We ran r2SCAN meta-GGA on tetragonal La4Ag3O4S4 [#121] and found that its 2p orbital population per O atom (occupied states) is 4.7, its E_F-referenced center of mass of the occupied O 2p partial DOS is -2.41 eV, its 3p orbital population per S atom (occupied states) is 4.8 and its E_F-referenced center of mass of the occupied S 3p partial DOS is -2.00 eV.
We ran r2SCAN meta-GGA on rhombohedral TiTaN3 [#161] and found that its modulus of rigidity is 109 GPa and its E-modulus is 286 GPa.
When monoclinic Fe2Co5Ni5 [#12] is calculated with r2SCAN meta-GGA (remark: doubtful: it includes the strain energy of another functional's geometry), the ΔH_f is -0.04 eV/atom.
When tetragonal HfTaVO6 [#102] is calculated with r²SCAN+U, the mean phonon frequency ⟨ω⟩ for Hf atoms is 150 1/cm, the mean phonon frequency ⟨ω⟩ for Ta atoms is 168 1/cm, the mean phonon frequency ⟨ω⟩ for V atoms is 287 1/cm and the mean phonon frequency ⟨ω⟩ for O atoms is 443 1/cm.
We ran r²SCAN+U on trigonal K3Fe(PO4)2 [#164] and found that its mean local plus induced spin moment per Fe atom is 5 Bohr magnetons.
We ran r²SCAN+U on triclinic Zn2CrTa2O8 [#2] and found that its C11 is 245 GPa, its C12 is 118 GPa, its C13 is 70.6 GPa, its C22 is 227 GPa, its C23 is 94.0 GPa and its C33 is 173 GPa.
When orthorhombic NiCu [#59] is calculated with r2SCAN meta-GGA, the C11 is 306 GPa, the C12 is 114 GPa, the C13 is 159 GPa, the C22 is 345 GPa, the C23 is 116 GPa and the C33 is 288 GPa.
When trigonal BaPtNpO6 [#149] is calculated with r2SCAN meta-GGA, the in-plane (ab) hole effective mass is 2.8 m0 and the hole effective mass along the c axis is 3.1 m0.
When rhombohedral Ba3SiSeS3O [#160] is calculated with r²SCAN+D3(BJ)-ATM, the ω_max(Γ) of the simulation cell is 875.6 1/cm and the ΔH_mix relative to Ba3SiS4O (R3m) and Ba3SiSe4O (R3m) is -4.684 meV per atom.
When Ti6CuAl5 [Cmmm] is calculated with r2SCAN meta-GGA, the largest spin magnetic moment in an atom-centered sphere is 0.81 Bohr magnetons and the energy difference E_non-AM − E_AM between the most stable non-altermagnetic and altermagnetic orders is -13 meV per magnetic atom.
We ran WC on rhombohedral KClF6 [#148] and found that its directionally averaged hole effective mass (harmonic mean) is 4.274 m0.
We ran r2SCAN meta-GGA on tetragonal Sc2RuAl [#123] (remark: metallic, and in good metals electrons carry most of the heat) and found that its bulk/shear modulus ratio is 1.72, its compressional wave velocity is 6.19 km s⁻¹, its transverse acoustic velocity is 3.54 km s⁻¹, its mean sound velocity v_m is 3.93 km s⁻¹, its characteristic Debye temperature Θ is 448 K and its minimum lattice thermal conductivity is 1.1 W/(m K).
When tetragonal MgHfIr2 [#123] is calculated with r2SCAN meta-GGA, the principal EFG component V_zz at the Mg site is 0.09 ×10²¹ V/m², the Mg quadrupolar asymmetry parameter η_Q is 0.00, the magnitude of e²qQ/h at the Mg site is 0.410 MHz, the highest Mg NQR frequency is 0.123 MHz and the Hf quadrupolar asymmetry parameter η_Q is 0.00.
We ran r2SCAN meta-GGA on monoclinic Ca3AlN3 [#14] and found that its modulus of rigidity is 53.3 GPa, its E-modulus is 136 GPa, its transverse contraction ratio is 0.28, its ρ is 3.09 g/cc, its bulk modulus (K) is 102 GPa and its universal anisotropy factor A_U is 0.45. Measurements on it find a density of 2.993 g/cm³ (monoclinic, single crystal, calculated from X-ray cell).
We ran HSE06 with spin–orbit coupling on holes in TlHP2O7 [P21/c] (remark: The holes are so heavy that they may hop rather than move in bands, which the calculation assumes) and found that its Seebeck coefficient at room temperature and a carrier concentration of 1e+18 cm⁻³ is 746 μV K⁻¹, its Seebeck coefficient at room temperature and a carrier concentration of 1e+19 cm⁻³ is 547 μV K⁻¹, its Seebeck coefficient at room temperature and a carrier concentration of 1e+20 cm⁻³ is 349 μV K⁻¹ and its Seebeck coefficient at room temperature and a carrier concentration of 1e+21 cm⁻³ is 153 μV K⁻¹.
We ran PET-OMAD-S (machine-learned potential) on monoclinic GaAl3Sb4 [#8] and found that its volume is 29.0 Å³ per atom.